Calculated properties

With r²SCAN+rVV10, we obtain for Fd-3m La2Zr2O7(110) on F-43m TbNiSb(110) a work of separation of 0.937 J/m², a shortest distance across of 1.99 Å and an interface dipole of -1.04 eV.
Calculations on Bi$_3$Te$_4$ (bismuth telluride) (R$\bar{3}$m, no. 166) with r²SCAN+rVV10 yield a plasma frequency of 3.61 eV, a rms Fermi velocity of 6.06 ×10⁵ m/s, a resistivity times mean free path of 24.9 ×10⁻¹⁶ Ω m², a lowest plasma frequency of 2.55 eV, a highest plasma frequency of 4.04 eV and a resistivity times mean free path along best axis of 21.0 ×10⁻¹⁶ Ω m².
With r²SCAN, we obtain for TaRuSb (tantalum ruthenium antimonide) (F$\bar{4}$3m, no. 216) a strongest Raman line of 162 cm-1, a strongest Raman line percent of area of 87, a strongest Raman line efficiency of 6500 ×10⁻⁹ per cm per sr, a total Raman efficiency of 7500 ×10⁻⁹ per cm per sr and a mean electronic permittivity of 17.63.
With r²SCAN, we obtain for CsHg2(NO3)2 (P-1) a nearest neighbours (N–O) of 1.24 Å, a nearest neighbours (Hg–O) of 2.60 Å and a nearest neighbours (Cs–O) of 3.09 Å.